First-principles data

* Ca3AsN (Pm-3m): HSE06 + spin-orbit coupling intrinsic Seebeck coefficient at 900 K with DOS scattering 0 uV/K
* Sc3Cu4Sn2Si2 (Immm): r2SCAN worst-axis ρ0λ 50.3 ×10⁻¹⁶ Ω m²
* Fe2Ge (P-3m1): r2SCAN reflectance at 450 nm 49 %, reflectance at 550 nm 59 %, reflectance at 633 nm 56 %, reflectance at 650 nm 56 %
* CaVF7 (P21/m), holes: HSE06 + spin-orbit coupling (remark: The holes are so heavy that they may hop rather than move in bands, which the calculation assumes) (PF/τ)_max (300 K) 9.9 ×10¹⁰ W/(m K² s), (PF/τ)_max (600 K) 10 ×10¹⁰ W/(m K² s), (PF/τ)_max (900 K) 9.2 ×10¹⁰ W/(m K² s)